First-principles data

At the RPBE level, the (110) surface of RhGa3 (Cmcm) shows a dissociative adsorption barrier of gas-phase H2 (RPBE) of 0.61 eV, an ETS for H2 dissociation in RPBE of 0.55 eV and an E_ads(dissociated H2, adjacent fragments, RPBE) of 0.35 eV.